rev-vdW-DF2 predicts that ZrMo2Se4Te2 (space group P3m1) has a unit cell volume of 206.6 Å³ and a number of atoms in the cell of 9.

r2SCAN+U predicts that BiFeO3 (BFO) (space group P4mm) has a unit cell volume of 66.30 Å³, a number of atoms in the cell of 5 and a volume per atom of 13.26 Å³.

DFT-PBEsol gives Ca (calcium metal) (space group Im-3m) a unit cell volume (2 atoms) of 80.79 Å³ and a volume per atom of 40.40 Å³.

MACE-MPA-0 (machine-learned potential) gives Sr3V2O8 (strontium orthovanadate) (space group C2/m) a cell volume of 382.3 Å³ and a number of formula units Z of 2.

DFT-PBEsol gives KTaO3 (potassium tantalum oxide) (space group R-3) a cell volume V (hexagonal axes, 30 atoms) of 452.2 Å³.

DFT-r2SCAN predicts that Rh2AgZn3 (space group P4/mmm) has a volume of the conventional unit cell of 84.00 Å³ and a number of atoms in the cell of 6.

vdW-DF2 gives RuIr3O8 (space group R-3) a volume of the conventional unit cell (hexagonal axes, 36 atoms) of 381.7 Å³.

SevenNet-l3i5 (machine-learned potential) gives HfZr3Ta2Nb2Ge4 (space group C2) a cell volume V of 449.0 Å³ and a number of formula units Z of 2.